{"formula": "Hf2Ti2CN3", "sg": "P4mm, tetragonal", "xc": "PBEsol", "calculated band gap [eV]": 0.0}
{"formula": "LaPd5Au2", "sg": "I4/mmm, tetragonal", "xc": "r2SCAN", "field gradient Vzz (La) [×10²¹ V/m²]": 1.67, "field gradient's asymmetry (La)": 0.00, "quadrupole coupling size (La) [MHz]": 8.33, "highest NQR line (La) [MHz]": 1.78}
{"formula": "HoRh(100) (Pm-3m) deposited on strontium bismuth tantalate (100) (Cmc2_1)", "xc": "r2SCAN+rVV10", "remark": "this method failed a lab check: work of separation", "work of separation [J/m²]": 3.17}
{"formula": "TaNb4Mo5", "sg": "P4/mmm, tetragonal", "xc": "r2SCAN", "reflectance (450 nm) [%]": 56, "reflectance (550 nm) [%]": 53, "reflectance (633 nm) [%]": 57, "reflectance (650 nm) [%]": 58}
{"formula": "Ti2RhN", "sg": "R-3m, rhombohedral", "xc": "r2SCAN", "plasma frequency [eV]": 4.53, "rms Fermi velocity [×10⁵ m/s]": 3.25, "resistivity times mean free path [×10⁻¹⁶ Ω m²]": 8.69, "lowest plasma frequency [eV]": 3.16, "highest plasma frequency [eV]": 5.08, "resistivity times mean free path along best axis [×10⁻¹⁶ Ω m²]": 6.93}
{"formula": "Ca2HfZrSb4", "sg": "P2/m, monoclinic", "xc": "PET-MAD-S 1.6 (machine-learned potential)", "lowest optical phonon at the zone centre (negative if imaginary) [cm⁻¹]": 15.00}
{"formula": "ScPd6Au", "sg": "P4/mmm, tetragonal", "xc": "r2SCAN", "states at Fermi level with spin-orbit coupling [per eV per atom]": 0.85}
{"formula": "Nb5Mo4Pd", "sg": "P4/mmm, tetragonal", "xc": "r2SCAN", "permittivity at 633 nm (ε1)": -9.5, "permittivity at 633 nm (ε2)": 28}